{"formula": "C20H18N4", "sg": "P-1", "xc": "GW (G₀W₀@r2SCAN)", "theoretical band gap [eV]": 3.68}
{"formula": "Cd2SSe", "sg": "P3m1", "xc": "GW (G₀W₀@r2SCAN)", "theoretical band gap [eV]": 2.01}
{"formula": "AlTe6Y3", "sg": "R-3", "xc": "LC-ωPBE", "theoretical band gap [eV]": 5.24}
{"formula": "Ni5S4", "sg": "I-42m", "xc": "HSE", "theoretical band gap [eV]": 0.00}
{"formula": "LuH3", "sg": "P-3c1", "xc": "HSE", "theoretical band gap [eV]": 0.00}
{"formula": "Nb2WTe6", "sg": "C2/m", "xc": "HSE", "theoretical band gap [eV]": 0.00}
{"formula": "I17Li13", "sg": "Fmm2", "xc": "r2SCAN+D4", "theoretical band gap [eV]": 1.91}
{"formula": "Al2InP3", "sg": "Cmc21", "xc": "HSE", "theoretical band gap [eV]": 2.54}
{"formula": "KAgO", "sg": "P4/nmm", "xc": "HSE", "theoretical band gap [eV]": 1.15}
{"formula": "Sb4Se3", "sg": "R-3m", "xc": "r2SCAN+rVV10", "theoretical band gap [eV]": 0.00}
{"formula": "Au2MoO4", "sg": "I41/amd", "xc": "HSE", "theoretical band gap [eV]": 3.52}
{"formula": "Al2InN4Y", "sg": "I-4", "case": "(001) plane strained biaxially by +1.5%", "xc": "HSE", "theoretical band gap [eV]": 2.97}
{"formula": "Nb2PRbS10", "sg": "Pc", "xc": "HSE", "theoretical band gap [eV]": 2.52}
{"formula": "(100) Ga2IrLa5 surface", "sg": "Pbam", "case": "11.9 Å slab", "xc": "HSE12s", "theoretical band gap [eV]": 0.00}
{"formula": "AlB2InN4", "sg": "Pm", "xc": "revPBE0", "theoretical band gap [eV]": 4.25}
{"formula": "AsCuGa2Te2", "sg": "I-4m2", "xc": "HSE", "theoretical band gap [eV]": 0.94}